At the DFT-r2SCAN level, VNi2Ge (No. 139) shows a magnetic moment of 0.33 μB per atom.
According to AM05, Ti3RuCu4 (No. 123) has a magnetic moment of 0.00 μB per atom.
According to DFT-r2SCAN, Tl2MnHf2S6 (No. 12) has a magnetic moment of 0.00 μB per atom.
According to DFT-r2SCAN, the (110) FeZn surface (No. 123) (film 8.9 angstroms in thickness) has a magnetic moment of 1.33 μB per atom.
According to DFT-r2SCAN, Na3AuO2 (P42/mnm) has a magnetic moment of 0.00 μB per atom.
At the r2SCAN+U level, Y2CuFeO5 (Pmn21) shows a magnetic moment of 0.00 μB per atom.
At the r2SCAN+rVV10 level, NiPSe3 (No. 12) shows a magnetic moment of 0.00 μB per atom.
At the DFT-r2SCAN level, Zr6SnBi (No. 200) shows a magnetic moment of 0.04 μB per atom.
At the r2SCAN+rVV10 level, Ba2EuCl7 (No. 14) shows a magnetic moment of 0.60 μB per atom.
According to r2SCAN+rVV10, RbPuAu2Sb2 (No. 164) has a magnetic moment of 0.00 μB per atom.
At the rMS-RPBEl level, Ti3Co5Al2 (No. 123) ((001) in-plane biaxial strain of +1.2%) (remark: doubtful) shows a magnetic moment of 0.32 μB per atom.
At the DFT-r2SCAN level, Sc2WO6 (No. 150) shows a magnetic moment of 0.00 μB per atom.
According to DFT-HSE06, TiHf2VO8 (No. 21) ((100) in-plane biaxial strain of -2%) has a magnetic moment of 0.08 μB per atom.
At the DFT-r2SCAN level, Er2LuC2 (No. 12) (remark: 4f moments left out; the magnetic order is undecided) shows a magnetic moment of 0.20 μB per atom.
At the DFT (LDA) level, anti-CdCl2-type Y2C shows a magnetic moment of 0.00 μB per atom.
According to DFT-HSE06, Ni2Au (No. 139) (remark: doubtful: it relaxed to a cell whose proportions differ from the given one's by over 8%) has a magnetic moment of 0.61 μB per atom.
At the DFT-r2SCAN level, Ag2MgGeO4 (No. 82) shows a magnetic moment of 0.00 μB per atom.
According to DFT-r2SCAN, CuBeGePN4 (No. 82) has a magnetic moment of 0.00 μB per atom.
According to r2SCAN+U, Tl2CoF4 (No. 12) has a magnetic moment of 0.00 μB per atom.
At the DFT-HSE06 level, In3O3N (No. 166) shows a magnetic moment of 0.00 μB per atom.
According to DFT-HSE06, V2Se3Te (No. 160) has a magnetic moment of 0.35 μB per atom.
According to r2SCAN+U, TlAl7Cr7GeSb8O48 (No. 5) (remark: the magnetic order is undecided) has a magnetic moment of 0.19 μB per atom.
At the r2SCAN+rVV10 level, KOsOBr4 (No. 12) shows a magnetic moment of 0.00 μB per atom.
According to r2SCAN+rVV10, Ir2WTe6 (No. 11) has a magnetic moment of 0.00 μB per atom.